Simulation summary

NbCrP [P-62m] | r²SCAN | electrons per atom (filled shells, Nb 4d) 4.4 | band centre from the Fermi level (filled shells, Nb 4d) -3.10 eV | electrons per atom (filled shells, Cr 3d) 5.2 | band centre from the Fermi level (filled shells, Cr 3d) -2.12 eV | electrons per atom (filled shells, P 3p) 3.6 | band centre from the Fermi level (filled shells, P 3p) -5.26 eV